DFT results

We ran optB88-vdW on RuWTaTi (P4mm) and found that its density of states within about 0.2 eV of the Fermi level is 0.652 states/eV per atom and its mean Fermi velocity is 4.354 10⁵ m/s. We ran r2SCAN shifted to the HSE06 gap on ScCu3Se3 (R-3) and found that its computed onset above band gap is 0.25 eV, its onset of direct absorption at 10 per μm is 2.21 eV, its direct absorption at 589 nm is 8.0 per μm and its efficiency of an ideal solar cell 0.5 μm thick by direct absorption is 20.8 %. When ordered Au2In0.5Ga0.5Bi (P2/m) is calculated with r2SCAN, the unscreened plasma energy of free electrons is 7.82 eV, the least unscreened plasma energy over polarisations is 7.31 eV, the lowest plasmon is 9.49 eV, the plasmonic quality −ε1/ε2 at 633 nm is 1.5, the sunlight absorbed by an opaque piece is 18 % and the daylight through a 10 nm film is 22 %. We ran r2SCAN on the Ta_Hf-Si_Hf complex in polar orthorhombic HfO2 (Pca21) and found that its binding energy (positive if they attract) (Si_Hf(+1) + Ta_Hf(+1) → Si_Hf–Ta_Hf(+2)) is 0.20 eV, its binding energy (positive if they attract) (Si_Hf(0) + Ta_Hf(+1) → Si_Hf–Ta_Hf(+1)) is 0.34 eV, its binding energy (positive if they attract) (Si_Hf(-1) + Ta_Hf(0) → Si_Hf–Ta_Hf(-1)) is 0.33 eV and its binding energy (positive if they attract) (Si_Hf(-2) + Ta_Hf(0) → Si_Hf–Ta_Hf(-2)) is 0.29 eV. We ran r2SCAN on Ca3RhAg (Fmmm) and found that its unscreened plasma energy of free electrons is 3.57 eV, its least unscreened plasma energy over polarisations is 3.30 eV, its lowest plasmon is 8.45 eV, its plasmonic quality −ε1/ε2 at 633 nm is 0.58, its sunlight absorbed by an opaque piece is 39 % and its daylight through a 10 nm film is 40 %. We ran r2SCAN on GaZn2Ag2 (C2/c) and found that its volume is 16 Å³/atom. We ran HSE06 on ordered NaAgGa0.25Al1.75O4 (P1) and found that its energy of formation is -2.2 eV/atom. We ran r2SCAN+rVV10 on UTl2NaS4 (P2/m) and found that its nearest neighbours (U–S) is 2.53 Å, its nearest neighbours (Na–S) is 2.80 Å and its nearest neighbours (Tl–S) is 3.10 Å.